DFT results

Cs2ZnP2Se6 in P-1, triclinic by r²SCAN+rVV10 shifted to the HSE06 gap => refractive index at long wavelengths 2.29, electronic permittivity 5.24, refractive index at 589 nm 2.43, birefringence at long wavelengths 0.210, birefringence at 589 nm 0.247, Abbe number 12